Calculations on BaMg₂V₂O₈ (I4₁/acd) (at a temperature of 300 K) with DFT (r2SCAN) yield a cutoff frequency for 50% of the phonon heat transport of 54 cm⁻¹ and a cutoff frequency for 90% of the phonon heat transport of 233 cm⁻¹.

Calculations on Sc₂S₃ (P3̄m1) (at a temperature of 600 K) with r²SCAN+rVV10 yield a cutoff frequency for 50% of the phonon heat transport of 63 cm⁻¹ and a cutoff frequency for 90% of the phonon heat transport of 164 cm⁻¹.

With r²SCAN+rVV10, we obtain for SrLaAsSe (R3m) (at a temperature of 600 K) a cutoff frequency for 50% of the phonon heat transport of 68 cm⁻¹ and a cutoff frequency for 90% of the phonon heat transport of 109 cm⁻¹.

With r²SCAN+U, we obtain for Y₂NiB₄O₁₀ (P2₁/c) (at a temperature of 600 K) a cutoff frequency for 50% of the phonon heat transport of 85 cm⁻¹ and a cutoff frequency for 90% of the phonon heat transport of 444 cm⁻¹.